Computed values

[r2SCAN meta-GGA] reidite (zirconium silicate): vibrational free energy (50 K) = 89 meV/atom, vibrational free energy (100 K) = 89 meV/atom, vibrational free energy (200 K) = 84 meV/atom, vibrational free energy (298 K) = 73 meV/atom, vibrational free energy (600 K) = 9 meV/atom, vibrational free energy (1000 K) = -127 meV/atom
[r2SCAN meta-GGA] Li2CdSiO4 in Pmn2_1, #31: vibrational free energy (50 K) = 81 meV/atom, vibrational free energy (100 K) = 79 meV/atom, vibrational free energy (200 K) = 72 meV/atom, vibrational free energy (298 K) = 58 meV/atom, vibrational free energy (600 K) = -17 meV/atom, vibrational free energy (1000 K) = -169 meV/atom
[r²SCAN+U] strontium cobaltite in Pna2_1, #33: vibrational free energy (50 K) = 65 meV/atom, vibrational free energy (100 K) = 64 meV/atom, vibrational free energy (200 K) = 54 meV/atom, vibrational free energy (298 K) = 37 meV/atom, vibrational free energy (600 K) = -52 meV/atom, vibrational free energy (1000 K) = -225 meV/atom
[r²SCAN+U] MgMnTi2O6 in R3: vibrational free energy (50 K) = 71 meV/atom, vibrational free energy (100 K) = 70 meV/atom, vibrational free energy (200 K) = 64 meV/atom, vibrational free energy (298 K) = 50 meV/atom, vibrational free energy (600 K) = -26 meV/atom, vibrational free energy (1000 K) = -182 meV/atom
[r²SCAN+rVV10] palladium sulfite in P2_1/m, #11: vibrational free energy (50 K) = 84 meV/atom, vibrational free energy (100 K) = 82 meV/atom, vibrational free energy (200 K) = 72 meV/atom, vibrational free energy (298 K) = 56 meV/atom, vibrational free energy (600 K) = -27 meV/atom, vibrational free energy (1000 K) = -190 meV/atom
[r2SCAN meta-GGA] LiNbO3-type ZnSnO3 in R3c: vibrational free energy (50 K) = 64 meV/atom, vibrational free energy (100 K) = 63 meV/atom, vibrational free energy (200 K) = 53 meV/atom, vibrational free energy (298 K) = 37 meV/atom, vibrational free energy (600 K) = -51 meV/atom, vibrational free energy (1000 K) = -224 meV/atom
[r2SCAN meta-GGA] SrPd(PO4)2 in C2/c, #15: vibrational free energy (50 K) = 89 meV/atom, vibrational free energy (100 K) = 88 meV/atom, vibrational free energy (200 K) = 80 meV/atom, vibrational free energy (298 K) = 66 meV/atom, vibrational free energy (600 K) = -9 meV/atom, vibrational free energy (1000 K) = -160 meV/atom
[r2SCAN meta-GGA] type-d potassium copper fluoride: vibrational free energy (50 K) = 41 meV/atom, vibrational free energy (100 K) = 38 meV/atom, vibrational free energy (200 K) = 23 meV/atom, vibrational free energy (298 K) = -3 meV/atom, vibrational free energy (600 K) = -121 meV/atom, vibrational free energy (1000 K) = -336 meV/atom